Task: estimate the GGA-PBE result for D022 VAl3.
Answer: conventional cell volume 118.0 Å³ and number of formula units Z 2

Task: estimate the SevenNet-l3i5 (machine-learned potential) result for Ta3Sn [Pm-3n, No. 223].
Answer: unit-cell volume 151.1 Å³, number of atoms in the cell 8 and volume per atom 18.89 Å³

Q: What does r²SCAN give for NpAu2Pb [Fm-3m, No. 225]?
A: The unit cell volume is 372.6 Å³ and the number of formula units Z is 4.

Task: estimate the MACE-MPA-0 (machine-learned potential) result for RuIn3 [P42/mnm, No. 136].
Answer: unit cell volume 364.2 Å³ and number of formula units Z 4

Task: estimate the HSE result for HfTa2WC4 [Cm].
Answer: unit-cell volume 177.5 Å³ and number of atoms in the cell 16

Task: estimate the GGA-PBE result for Mg3Cd3Mn2O8 [Pmm2, No. 25] (remark: not the ground state).
Answer: unit cell volume 185.2 Å³ and number of formula units Z 1

Q: What does GGA-PBEsol give for Co2Rh4Ni5 [P-1, No. 2]?
A: The unit cell volume is 128.6 Å³ and the number of atoms in the cell is 11.

Task: estimate the GGA-PBEsol result for Mn6IrNiN2 [P4/mmm, No. 123].
Answer: unit cell volume 100.6 Å³ and number of atoms in the cell 10

Q: What does r²SCAN give for HfV5C3N3 [P3m1, No. 156]?
A: The conventional cell volume is 111.4 Å³, the number of formula units Z is 1 and the volume per atom is 9.281 Å³.

Q: What does LDA give for NaAgCuF4 [Pc, No. 7]?
A: The unit-cell volume is 167.8 Å³ and the number of atoms in the cell is 14.

Task: estimate the HSEsol result for LiPN2 [I-42d].
Answer: unit cell volume (16 atoms) 145.8 Å³

Q: What does r²SCAN give for Sr4AgIn3 [P4/mmm]?
A: The volume of the conventional unit cell is 260.3 Å³, the number of formula units Z is 1 and the volume per atom is 32.54 Å³.

Task: estimate the PET-MAD-S 1.6 (machine-learned potential) result for cubic SrF2 [Fm-3m].
Answer: conventional cell volume (Z = 4) 194.6 Å³

Q: What does r²SCAN give for K2NaFeO3 [Cmme, No. 67]?
A: The unit-cell volume is 451.1 Å³, the number of atoms in the cell is 28 and the volume per atom is 16.11 Å³.

Q: What does PET-OMat-S (machine-learned potential) give for MgO [P42/mnm, No. 136]?
A: The unit cell volume (8 atoms) is 102.2 Å³.

Q: What does r2SCAN+rVV10 give for BiGaTiS5 [Pnma, No. 62]?
A: The unit cell volume (Z = 4) is 725.8 Å³.

Q: What does r2SCANh give for In3Al3As2Sb4 [P3m1]?
A: The unit cell volume (12 atoms) is 356.7 Å³.

Q: What does GGA-PBEsol give for NiCu5 [P-6m2]?
A: The conventional cell volume is 66.78 Å³, the number of atoms in the cell is 6 and the volume per atom is 11.13 Å³.

Q: What does r²SCAN give for LaNi2In2 [I4/mmm]?
A: The unit cell volume (10 atoms) is 209.9 Å³.

Task: estimate the r2SCAN+U result for Y2Mg2O5 [Pnnm, No. 58].
Answer: cell volume 236.0 Å³ and number of formula units Z 2

Q: What does r²SCAN give for beta-LiAsSe2?
A: The conventional cell volume is 364.0 Å³ and the number of atoms in the cell is 16.

Q: What does GGA-PBE give for LaScInN3 [Imm2]?
A: The volume of the conventional unit cell is 185.2 Å³ and the number of atoms in the cell is 12.

Q: What does GGA-PBEsol give for LiNbO3-type LiTaO3?
A: The cell volume (hexagonal axes, 30 atoms) is 319.2 Å³ and the volume per atom is 10.64 Å³.

Task: estimate the r2SCAN+U result for Li2NiF4 [Imma, No. 74].
Answer: unit cell volume (28 atoms) 283.1 Å³

Q: What does HSE give for MnRuO3 [R-3, No. 148]?
A: The volume of the conventional unit cell (hexagonal axes) is 329.1 Å³ and the number of atoms in the cell is 30.

Task: estimate the r²SCAN result for Hf3Zr3TcSb2 [P-62m, No. 189].
Answer: unit-cell volume (Z = 1) 193.5 Å³

Q: What does PET-MAD-S 1.6+D3(BJ) (machine-learned potential) give for NbO2 [I41/a, No. 88]?
A: The volume of the unit cell (48 atoms) is 557.6 Å³.

Task: estimate the HSE result for AlGa3N2AsSb [Pmm2, No. 25].
Answer: conventional cell volume 138.3 Å³ and number of formula units Z 1

Q: What does r²SCAN give for ReGaGe [I4mm, No. 107]?
A: The cell volume V is 86.46 Å³ and the number of formula units Z is 2.

Task: estimate the PET-OMat-S (machine-learned potential) result for CaCu2Sn [P4/mmm, No. 123].
Answer: unit cell volume 77.98 Å³ and number of formula units Z 1

Q: What does GGA-PBEsol give for ZrNi6Si4 [P-6m2]?
A: The unit-cell volume (Z = 1) is 131.4 Å³.

Q: What does HSE give for GaO [Pnnm, No. 58]?
A: The unit cell volume is 124.6 Å³ and the number of atoms in the cell is 8.